First-principles data

crystal; space group; system; functional; remark; tensile surface stress averaged over directions [N/m]
fcc elemental lead; -; (100)-oriented surface, Pb termination above Pb; DFT (r2SCAN); -; 0.3
In2Cr3O8; C2/m; (100)-oriented surface, In termination above 2 O; DFT (r2SCAN); -; -3.5
CaSi3; I4/mmm; (100)-oriented surface, 4 Si termination above Si; DFT (r2SCAN); -; 1.0
α-PdBi2; C2/m; (100)-oriented surface, Bi termination above Bi and Pd; DFT (r2SCAN); -; 0.3
YNiSi3; Cmmm; (131) surface, ending in NiSi3 over 2 Y; DFT (r2SCAN); -; -0.4
ordered Mg0.5Cd0.5O; R-3m; (10-14)-oriented surface, O termination above MgCd; DFT (r2SCAN); -; 3.5
α-Ta3P; -; (110)-oriented surface, Ta termination above 2 Ta; DFT (r2SCAN); -; 1.1
NbVP; Pnma; (001)-oriented surface, Nb termination above P; DFT (r2SCAN); -; 1.9
LaPd4Pt2; I4/mmm; (101)-oriented surface, a half-occupied layer of La termination above Pt; DFT (r2SCAN); -; 1.8
Ba2MnV2O8(OH); P21/m; (001)-oriented surface, 2 O termination above Ba; r2SCAN+U; -; 0.7
PrCoGa; Pnma; (001)-oriented surface, Pr termination above Ga; DFT (r2SCAN); -; 1.7
AgPtF5; C2/c; (13-1)-oriented surface, a half-occupied layer of F termination above F, a half-occupied layer of F and F; DFT (r2SCAN); -; -0.2
Ti2NbSi6; C222; (001)-oriented surface, TiSi2 termination above NbSi2; DFT (r2SCAN); -; 3.6
Zr5Ga; Cmmm; (110)-oriented surface, a half-occupied layer of Zr termination above Zr and Zr; DFT (r2SCAN); -; 2.4
lutetium nickelate perovskite; P21/c; (111)-oriented surface, 3 O termination above O; DFT (r2SCAN); -; 1.9
SrCr2As2; I4/mmm; (101)-oriented surface, a half-occupied layer of Sr termination above Cr; DFT (r2SCAN); -; -0.1
TiW7; Im-3m; (211)-oriented surface, a half-occupied layer of W termination above TiW3; DFT (r2SCAN); -; 3.4
Y5Ga3; P4/ncc; (101)-oriented surface, Y termination above a half-occupied layer of Ga, Y and 2 Ga; DFT (r2SCAN); -; 0.5
Sc4ZrN5; Immm; (001)-oriented surface, a half-occupied layer of ZrN termination above ScN; DFT (r2SCAN); -; 1.2
ScCu4Sn; F-43m; (110)-oriented surface, a half-occupied layer of Cu termination above ScCu2Sn; DFT (r2SCAN); -; 2.0
KCuNpS3; Cmcm; (010)-oriented surface, K termination above 2 S; DFT (r2SCAN); -; -0.3
hexagonal lanthanum trihydroxide; -; (10-11)-oriented surface, a half-occupied layer of H termination above O, a half-occupied layer of H and O; DFT (r2SCAN); -; 0.9
SrCa6Ag2; C2/m; (010)-oriented surface, Ca (out of SrCa6Ag2) termination above SrCa5Ag2 (out of SrCa6Ag2) and SrCa6Ag2; DFT (r2SCAN); -; 0.3
barium cadmium tantalate (Ba3CdTa2O9); P-3m1; (01-12)-oriented surface, a half-occupied layer of O termination above BaTa; DFT (r2SCAN); -; 0.6
Lu3Cu4Si4; Immm; (121)-oriented surface, Cu termination above Si; DFT (r2SCAN); -; 1.0
Er(OH)2Cl; P21/m; (001)-oriented surface, Cl termination above H; r2SCAN+rVV10; 4f levels left out; 0.1
Ti5Si4; Pnma; (100) surface, ending in Si over Ti3Si2; DFT (r2SCAN); -; 0.7
La5Ir2; C2/c; (100)-oriented surface, La termination above Ir; DFT (r2SCAN); -; 0.8
La7Pd3; P63mc; (10-10)-oriented surface, La termination above 2 La; DFT (r2SCAN); -; 1.0
wolframite-type InVO4; P2/c; (11-1) surface, ending in 2 O over O; DFT (r2SCAN); -; 2.2
GdPdSb; P63mc; (10-10) surface, ending in half a plane of Gd over PdSb; DFT (r2SCAN); -; -1.0
CsCl-type MnZn; -; (111)-oriented surface, a half-occupied layer of Zn termination above Mn; DFT (r2SCAN); -; 0.5